| Crystal | Space group | Theory | Intensity reflection coefficient at 450 nm [%] | Intensity reflection coefficient at 550 nm [%] | Intensity reflection coefficient at 633 nm [%] | Intensity reflection coefficient at 650 nm [%] |
|---|---|---|---|---|---|---|
| PdTi3Se6 | R-3 | r²SCAN | 39 | 35 | 43 | 45 |
| Y$_{2}$RuCu | No. 225 | r²SCAN | 47 | 50 | 55 | 55 |
| Mg5RhPd6 | Immm | r²SCAN | 59 | 65 | 66 | 66 |
| ScNiRuZn | No. 216 | r²SCAN | 48 | 49 | 56 | 56 |